DFT results

Formula; Symmetry; Method; Longest Pd–neighbour distance in the first coordination sphere [Å]
PdAg₅; Cmmm; r2SCAN meta-GGA; 2.887